DFT results

With r2SCAN with HSE06 band edges, we obtain for Lu_{Ti} in Lu2Ti4O11 (C2/c) (Wyckoff site 8f, x = 0.03, y = 0.48, z = 0.4) (remark: further charges may be stable) a free-to-bound emission linewidth at 300 K (electron capture in charge state 0) of 0.69 eV.
Calculations on H_{i} in monoclinic LaVO4 with r2SCAN with HSE06 band edges yield a FWHM at 300 K of the luminescence from hole capture by a centre of charge 0 of 0.73 eV.
With r2SCAN with HSE06 band edges, we obtain for Fe on Zn's site in 8H-ZnS (P63mc) (site 2b at 1/3 2/3 0.12) a free-to-bound emission linewidth at 300 K (electron capture in charge state +1) of 0.30 eV.
Calculations on Mn_{Zr} in ordered CaZr0.5Ti0.5SiO5 (P-1) with r2SCAN with HSE06 band edges (remark: further charges may be stable) yield a FWHM at 300 K of the luminescence from hole capture by a centre of charge -1 of 0.73 eV.
Calculations on S vacancy in MgZnS2 (P-4m2) with r2SCAN with HSE06 band edges (remark: further charges may be stable) yield a FWHM at 300 K of the luminescence from hole capture by a centre of charge 0 of 0.61 eV.
Calculations on Li_{i} in berlinite (AlPO4) (P3121) with r2SCAN with HSE06 band edges (remark: further charges may be stable) yield a FWHM at 300 K of the luminescence from hole capture by a centre of charge 0 of 1.24 eV.
With r2SCAN+rVV10 with HSE06 band edges, we obtain for Mo_{As} in Ba(AsF6)2 (P1) (Wyck. 1a, frac. coords. 0.49 0.54 0.26) a free-to-bound emission linewidth at 300 K (electron capture in charge state +1) of 0.70 eV.
With r2SCAN with HSE06 band edges, we obtain for Sm vacancy in Sr2SmSbO6 (P21/c) a free-to-bound emission linewidth at 300 K (electron capture in charge state -2) of 0.70 eV.
Calculations on F_{O} in Te2O3F2 (P-1) (on the 2i (0.14, 0.68, 0.07) site) with r2SCAN+rVV10 with HSE06 band edges (remark: further charges may be stable) yield a FWHM at 300 K of the luminescence from hole capture by a centre of charge -1 of 0.76 eV.
Calculations on Cu on C's site in C (Fd-3m) with r2SCAN with HSE06 band edges yield a free-to-bound emission linewidth at 300 K (electron capture in charge state 0) of 0.32 eV.
With r2SCAN+rVV10 with HSE06 band edges, we obtain for Vac_{S} in Ag2CdSnSeS3 (Cm) (4b site (0.37, 0.26, 0.24)) (remark: further charges may be stable) a FWHM at 300 K of the luminescence from hole capture by a centre of charge +1 of 0.25 eV.
With r2SCAN with HSE06 band edges, we obtain for Sb_{Sn} in BaSn2O3 (C2/c) (remark: further charges may be stable) a FWHM at 300 K of the luminescence from hole capture by a centre of charge 0 of 0.37 eV.
Calculations on Eu on Sb's site in BaSbO2Cl (Cmcm) with r2SCAN with HSE06 band edges (remark: further charges may be stable) yield a FWHM at 300 K of the luminescence from hole capture by a centre of charge -1 of 0.46 eV.
Calculations on F on O's site in scheelite LuNbO4 (I41/a) with r2SCAN with HSE06 band edges yield a FWHM at 300 K of the luminescence from hole capture by a centre of charge 0 of 0.66 eV.
With r2SCAN with HSE06 band edges, we obtain for Mg_{i} in Mg6Se5S (C2/m) (remark: further charges may be stable) a FWHM at 300 K of the luminescence from hole capture by a centre of charge +1 of 0.46 eV.
Calculations on O_{i} in cubic pyrochlore Y2Ge2O7 with r2SCAN with HSE06 band edges yield a FWHM at 300 K of the luminescence from hole capture by a centre of charge -1 of 0.79 eV.
With DD-RSH-CAM, we obtain for Na_{i} in C-type Sc2O3 (remark: further charges may be stable) a FWHM at 300 K of the luminescence from hole capture by a centre of charge 0 of 0.71 eV.
With r2SCAN with HSE06 band edges, we obtain for Zr_{Y} in YBi(PO4)2 (I-4m2) a FWHM at 300 K of the luminescence from hole capture by a centre of charge 0 of 0.74 eV.
Calculations on N on Se's site in SiSeS (C2/m) with r2SCAN+rVV10 with HSE06 band edges (remark: further charges may be stable) yield a free-to-bound emission linewidth at 300 K (electron capture in charge state 0) of 0.52 eV.
Calculations on Co_{Zr} in baghdadite (Ca3ZrSi2O9) with r2SCAN with HSE06 band edges yield a FWHM at 300 K of the luminescence from hole capture by a centre of charge -2 of 0.71 eV.
Calculations on a vanadium substitutional on Zn in ZnBe2Se3 (Cc) with r2SCAN with HSE06 band edges yield a free-to-bound emission linewidth at 300 K (electron capture in charge state +1) of 0.35 eV.
Calculations on S vacancy in AcBi3S6 (P21/m) (site 2e at 0.1 0.25 0.93) with r2SCAN+rVV10 with HSE06 band edges (remark: further charges may be stable) yield a free-to-bound emission linewidth at 300 K (electron capture in charge state +1) of 0.38 eV.
With r2SCAN with HSE06 band edges, we obtain for Al on Mg's site in columbite-type MgV2O6 (Pbcn) (remark: further charges may be stable) a FWHM at 300 K of the luminescence from hole capture by a centre of charge 0 of 0.56 eV.
Calculations on Ta_{Sc} in ScTaO4 (Pnc2) with r2SCAN with HSE06 band edges (remark: further charges may be stable) yield a FWHM at 300 K of the luminescence from hole capture by a centre of charge +1 of 0.64 eV.
With hybrid DFT (HSE06), we obtain for Sn_{i} in 2H-SnS2 (remark: further charges may be stable) a free-to-bound emission linewidth at 300 K (electron capture in charge state +3) of 0.29 eV.
Calculations on Ru_{Ga} in alpha-GaN with hybrid DFT (HSE06) (remark: further charges may be stable) yield a FWHM at 300 K of the luminescence from hole capture by a centre of charge 0 of 0.53 eV.
Calculations on S_{F} in orthorhombic YF3 (Pnma) (multiplicity 4, Wyckoff letter c, fractional position 0.48, 0.25, 0.91) with r2SCAN with HSE06 band edges (remark: further charges may be stable) yield a FWHM at 300 K of the luminescence from hole capture by a centre of charge -1 of 0.68 eV.
With r2SCAN with HSE06 band edges, we obtain for N_{O} in KScO2 (R-3m) a free-to-bound emission linewidth at 300 K (electron capture in charge state 0) of 0.66 eV.
Calculations on N_{i} in sodalite-type Mg4P6N12S with r2SCAN with HSE06 band edges yield a FWHM at 300 K of the luminescence from hole capture by a centre of charge -1 of 0.71 eV.
With r2SCAN with HSE06 band edges, we obtain for O vacancy in Sr2MgUO6 (P21/c) (site 4e at 0.18 0.21 0.46) (remark: further charges may be stable) a FWHM at 300 K of the luminescence from hole capture by a centre of charge +1 of 0.62 eV.
With r2SCAN with HSE06 band edges, we obtain for Vac_{Na} in Na2Ba2UO2S4 (P-1) (remark: further charges may be stable) a free-to-bound emission linewidth at 300 K (electron capture in charge state 0) of 0.46 eV.
With r2SCAN with HSE06 band edges, we obtain for Sb_{Al} in α-Al2O3 (R-3c) (remark: further charges may be stable) a FWHM at 300 K of the luminescence from hole capture by a centre of charge 0 of 0.79 eV.